Computed values

alpha-quartz GeO2 (P3121), F on O's site / HSE06 hybrid DFT / metastable trap level E_t − E_v (0/+): 4.69 eV / metastable donor ionization energy (0/+): 0.78 eV / metastable acceptor ionization energy (-/0): 3.80 eV / metastable trap depth E_c − E_t (-/0): 1.67 eV
lithium bromide (LiBr₇) (P-1) / r2SCAN+rVV10 / rate of change of the band gap with pressure: -151 meV/GPa / theoretical change in band gap per unit volumetric strain: 1.73 eV / theoretical direct-gap volume deformation potential a_V: 1.68 eV / B: 11.5 GPa